Within MACE-MPA-0 (machine-learned potential), Co4CuAgAl2 in Cmmm, No. 65 (remark: doubtful: the cell and its end members may not have kept one structure) is found to have a mixing enthalpy with respect to I4/mmm Co2CuAl and I4/mmm Co2AgAl of 8.991 meV/atom.
K3Ta2BiO9 in P-3m1, No. 164 (+2.25% equibiaxial strain in (0001), other strain components zero) was studied in r2SCAN meta-GGA, where its lowest zone-center optical phonon frequency (negative if imaginary) equals 85.49 cm⁻¹.
AgZn3Al4 in C2/m, No. 12 was studied in r2SCAN meta-GGA, where its 46 component of the elastic stiffness tensor in Voigt notation equals 6.0 GPa.
Ba2MoO5 in Pna21 was studied in r2SCAN meta-GGA, where its conduction-band effective mass equals 4.50 mₑ.